Calculations on negative charge carriers (e⁻) in CaGaN (P4/nmm) with r2SCAN + SOC (remark: The undoped crystal's own electrons and holes change the coefficient by 10 μV/K or more up to 10²¹ per cm³ at 300 K, up to 10²¹ at 600 K and up to 10²¹ at 900 K, and the second set's often at heavier doping and lower temperature too. Those values hang on the overlap, and on giving electrons and holes the same relaxation time. r2SCAN can close a real gap. HSE06 gives these bands no gap) yield a (PF/τ)_max (300 K) of 1.1 ×10¹⁰ W/(m K² s), a (PF/τ)_max (600 K) of 4.5 ×10¹⁰ W/(m K² s) and a (PF/τ)_max (900 K) of 10 ×10¹⁰ W/(m K² s).